IrRhTa in P6_3/mmc was studied in r2SCAN meta-GGA, where its interband part of Im ε(ω) at a photon energy of 3 eV equals 25 and its interband part of Im ε(ω) at a photon energy of 5 eV equals 17.
Within HSE06 hybrid DFT, Tl2B2S5 in Cmcm is found to have a calculated direct band gap of 2.95 eV, a calculated E_gap with SO coupling of 2.63 eV and a calculated smallest direct gap including spin–orbit coupling (SOC) of 2.78 eV.
CoFe2Ti3 in P4/mmm was studied in r2SCAN meta-GGA, where its intraband plasma frequency equals 4.39 eV, its Fermi-surface rms average of v_F equals 4.62 ×10⁵ m/s, its ρ_0λ product equals 12.5 ×10⁻¹⁶ Ω m², its smallest intraband plasma frequency equals 4.33 eV, its plasma frequency along the direction where it is highest equals 4.51 eV and its product of bulk resistivity and mean free path (ρ_0λ) along the optimal axis equals 12.4 ×10⁻¹⁶ Ω m².
HfCsON in Pca2_1 was studied in r2SCAN meta-GGA, where its mean atomic volume equals 21.6 Å³/atom.